Computed values

Ca5 S6 Sn1 in #12, electrons in the conduction band
functional: HSE06 + SOC
highest power factor over relaxation time (300 K): 11 ×10¹⁰ W/(m K² s)
highest power factor over relaxation time (600 K): 29 ×10¹⁰ W/(m K² s)
highest power factor over relaxation time (900 K): 48 ×10¹⁰ W/(m K² s)

ordered Cd0.8Zn0.2S in #160, electrons in the conduction band
functional: HSE06 + SOC
highest power factor over relaxation time (300 K): 1.7 ×10¹⁰ W/(m K² s)
highest power factor over relaxation time (600 K): 4.6 ×10¹⁰ W/(m K² s)
highest power factor over relaxation time (900 K): 8.3 ×10¹⁰ W/(m K² s)